TlSr2FeO5 (Cmc21) / r²SCAN+U / net spin moment 0.00 μB per atom
VFe2Ni (P4/mmm) / r2SCAN meta-GGA / net spin moment 0.70 μB per atom
NbCo4Al3 (I4/mmm), +2% (001) biaxial strain / SCAN+rVV10 / net spin moment 0.30 μB per atom
KEuPd4 (F-43m) / r2SCAN meta-GGA / net spin moment 1.12 μB per atom
InPSe2S2 (P-1) / r²SCAN+rVV10 / net spin moment 0.00 μB per atom
FeCo4Pd2Pt3 (Pmm2), at 15 GPa / r2SCAN meta-GGA / net spin moment 1.28 μB per atom
PtZnP6 (Pn-3) / HSE06 hybrid DFT / net spin moment 0.00 μB per atom
V2AuGa (P4/mmm) / r2SCAN meta-GGA / net spin moment 0.00 μB per atom
Gd3ScO (Pm-3m), -2.4% (001) biaxial strain / r2SCAN meta-GGA (remark: not the ground state) / net spin moment 4.84 μB per atom
Hf2Co2Ga (P4/mbm) / r2SCAN meta-GGA / net spin moment 0.00 μB per atom
Y8Mg2In (C2/m) / r2SCAN meta-GGA / net spin moment 0.03 μB per atom
Tc2MnBe16 (R3m) / r2SCAN meta-GGA / net spin moment 0.00 μB per atom
BaTaO3 (Pm-3m) / r2SCAN meta-GGA / net spin moment 0.00 μB per atom
AgCdCl6 (P-1) / r²SCAN+rVV10 / net spin moment 0.00 μB per atom
V6MnGa (Amm2) / r2SCAN meta-GGA / net spin moment 0.01 μB per atom
CrFe2Pd (Fm-3m) / GGA-PBEsol (remark: not the ground state; doubtful) / net spin moment 0.77 μB per atom